formula  space group  theory  result
MoRe3Al2B4  Amm2  HSE  volume of the conventional unit cell 207.6 Å³; number of atoms in the cell 20
Bi₂O₇Ru  C2/c  r²SCAN+rVV10  unit-cell volume (80 atoms) 1282 Å³